AlPO4 (C2); r2SCAN; Froehlich coupling parameter of the electron polaron 2.11; electron polaron binding energy E$_{p}$ 194 meV; e⁻ polaron eff. mass 0.88 mₑ; mean polar LO phonon energy 89 meV
Co$_{3}$Ni$_{5}$Sn$_{4}$ (#156); BEEF-vdW (remark: doubtful); total magnetic moment per atom 0.3 Bohr magnetons per atom
Y$_{6}$CP$_{2}$Te$_{3}$ (#12); r2SCAN; incompressibility 80 GPa
MgV$_{2}$(PO$_{4}$)$_{2}$ (#15); r2SCAN+U; mean Bader charge on magnesium atoms 1.79 e; mean Bader charge on vanadium atoms 1.57 e; mean Bader charge on phosphorus atoms 3.87 e; mean Bader charge on oxygen atoms -1.59 e
C$_{18}$H$_{10}$BF$_{2}$N$_{3}$ (#2); r2SCAN+rVV10 shifted to the HSE06 gap; refractive index in the long-wavelength limit 2.08; clamped-ion dielectric permittivity ε(∞) 4.33; index of refraction at 589 nm 3.07; zero-frequency electronic birefringence Δn(0) 0.902; double refraction for 589 nm light 2.947; E$_{onset}$ (direct absorption, α = 1/μm) 2.02 eV
glassy GeSiTeS (atomic ratio Ge:Si:Te:S = 19:30:14:37); r2SCAN+rVV10 (remark: a learned potential made the glass; its conductivities tend to be high); Cahill-Pohl minimum thermal conductivity at 300 K 0.41 W/(m K); Cahill–Pohl κ$_{min}$(T → ∞) 0.43 W/(m K); v$_{L}$ 3.23 km/s; transverse acoustic velocity 1.84 km/s
AlB2-type ScB2 (P6/mmm); r2SCAN; lowest Γ-point phonon frequency excluding acoustic modes (imaginary reported as negative) 418.8 cm-1
YNi$_{2}$Si$_{2}$ (#139); r2SCAN; worst-axis resistivity scaling figure of merit ρ$_{0}$ × λ 11.7 ×10⁻¹⁶ Ω m²